r2SCAN+rVV10 and r2SCAN predicts that SnI2O6F2 (P21) has an electron–LO-phonon coupling constant α_e of 3.56, an electron polaron stabilization energy of 190 meV, a Fröhlich α (holes) of 7.51 and an effective LO phonon energy ħω_LO of 52 meV.
r2SCAN meta-GGA gives ordered Mg0.25Cd0.25Zn0.5S (I-42m) an electron–LO-phonon coupling constant α_e of 0.661, an electron polaron stabilization energy of 28 meV, an effective mass of the electron polaron of 0.24 m_0, a Fröhlich α (holes) of 1.44 and a polaron binding energy E_p (holes) of 61 meV.
r2SCAN+rVV10 and r2SCAN predicts that Ag3AsSe4 (Pmn2_1) has an electron–LO-phonon coupling constant α_e of 0.208, an electron polaron stabilization energy of 3.2 meV, an effective mass of the electron polaron of 0.14 m_0, a Fröhlich α (holes) of 0.607, a polaron binding energy E_p (holes) of 9.3 meV and a m* (hole polaron) of 1.1 m_0.
r2SCAN meta-GGA gives Na5Y4Si4O16F (I-4) an electron–LO-phonon coupling constant α_e of 2.89, an electron polaron stabilization energy of 176 meV, an effective mass of the electron polaron of 0.97 m_0, a Fröhlich α (holes) of 11.1 and an effective LO phonon energy ħω_LO of 59 meV.
r2SCAN+rVV10 and r2SCAN gives ZrSiTe4 (Cmc2_1) an electron–LO-phonon coupling constant α_e of 0.223, an electron polaron stabilization energy of 4.3 meV, an effective mass of the electron polaron of 0.39 m_0, a Fröhlich α (holes) of 0.269, a polaron binding energy E_p (holes) of 5.3 meV and a m* (hole polaron) of 0.52 m_0.
r2SCAN+rVV10 and r2SCAN gives CsTmS2 (R-3m) an electron–LO-phonon coupling constant α_e of 1.79, an electron polaron stabilization energy of 61 meV, an effective mass of the electron polaron of 0.66 m_0, a Fröhlich α (holes) of 2.33, a polaron binding energy E_p (holes) of 79 meV and a m* (hole polaron) of 1.4 m_0.
r2SCAN meta-GGA predicts that BaTiTeO6 (P-31c) has an electron–LO-phonon coupling constant α_e of 4.32, an electron polaron stabilization energy of 245 meV and an effective LO phonon energy ħω_LO of 58 meV.
r2SCAN meta-GGA gives pseudowollastonite-type BaGeO3 an electron–LO-phonon coupling constant α_e of 2.75, an electron polaron stabilization energy of 129 meV, an effective mass of the electron polaron of 0.81 m_0, a Fröhlich α (holes) of 13.8 and an effective LO phonon energy ħω_LO of 45 meV.
r2SCAN meta-GGA predicts that TiSn2O4 (P4_2/mbc) has an electron–LO-phonon coupling constant α_e of 3.00, an electron polaron stabilization energy of 155 meV, an effective mass of the electron polaron of 3.1 m_0, a Fröhlich α (holes) of 2.40, a polaron binding energy E_p (holes) of 124 meV and a m* (hole polaron) of 1.6 m_0.
r2SCAN meta-GGA predicts that In7GeIrO8 (F-43m) has an electron–LO-phonon coupling constant α_e of 0.512, an electron polaron stabilization energy of 25 meV, an effective mass of the electron polaron of 0.14 m_0, a Fröhlich α (holes) of 3.56 and a polaron binding energy E_p (holes) of 184 meV.
r2SCAN meta-GGA gives Ho2O2S (P-3m1) an electron–LO-phonon coupling constant α_e of 1.66, an electron polaron stabilization energy of 99 meV, an effective mass of the electron polaron of 0.89 m_0, a Fröhlich α (holes) of 2.34 and a polaron binding energy E_p (holes) of 141 meV.
r2SCAN meta-GGA gives ordered CuAlSe1.5S0.5 (C2) an electron–LO-phonon coupling constant α_e of 0.256, an electron polaron stabilization energy of 11 meV, an effective mass of the electron polaron of 0.19 m_0, a Fröhlich α (holes) of 0.537, a polaron binding energy E_p (holes) of 24 meV and an effective LO phonon energy ħω_LO of 44 meV.